Simulation summary

According to r2SCAN, MoU2K2O10 in P21/c has a volume of the conventional unit cell (60 atoms) of 1049 Å³.
According to PBEsol+D3, half-Heusler ZnLiAs in F-43m has a volume of the conventional unit cell of 199.4 Å³, a number of atoms in the cell of 12 and a volume per atom of 16.62 Å³.
At the PBE level, In5NAs4 in R3m shows a volume of the conventional unit cell (hexagonal axes) of 802.4 Å³ and a number of atoms in the cell of 30.
According to rigid-ion Morse (force field), Sr4ZnO5 in I4 has a volume of the conventional unit cell (20 atoms) of 312.8 Å³.
According to r2SCAN-L, Ga2InAsSb2 in Imm2 has a volume of the conventional unit cell of 348.0 Å³, a number of atoms in the cell of 12 and a volume per atom of 29.00 Å³.
At the PBEsol level, Cs2AgInCl6 double perovskite in Fm-3m shows a volume of the conventional unit cell (Z = 4) of 1119 Å³.
According to r2SCAN, Ag3Sc2Ge3 in Pm has a volume of the conventional unit cell of 1507 Å³ and a number of atoms in the cell of 80.
According to r2SCAN, Ta3Te4 in C2/m has a volume of the conventional unit cell of 338.1 Å³, a number of formula units Z of 2 and a volume per atom of 24.15 Å³.
According to r2SCAN+rVV10, PtSnS2Se2 in C2/m has a volume of the conventional unit cell of 280.1 Å³ and a number of formula units Z of 2.
According to PET-OMat-S (machine-learned potential), GeSnO2 in Imma has a volume of the conventional unit cell (16 atoms) of 270.4 Å³.
According to r2SCAN, CaB2O4 in Cc has a volume of the conventional unit cell of 277.5 Å³, a number of formula units Z of 4 and a volume per atom of 9.910 Å³.
According to LDA, GeAl2Te4 in R-3m has a volume of the conventional unit cell (hexagonal axes) of 557.3 Å³ and a number of atoms in the cell of 21.
According to r2SCAN, Zn2GeSiAs4 in P1 has a volume of the conventional unit cell of 354.5 Å³ and a number of atoms in the cell of 16.
At the r2SCAN level, In2GaLa3 in P4/mmm shows a volume of the conventional unit cell (6 atoms) of 177.4 Å³ and a volume per atom of 29.57 Å³.
According to r2SCAN+U, SnCoO3 in R-3 has a volume of the conventional unit cell (hexagonal axes) of 342.9 Å³ and a number of formula units Z of 6.
At the r2SCAN level, ThDy2Si4 in Immm shows a volume of the conventional unit cell of 294.0 Å³ and a number of atoms in the cell of 14.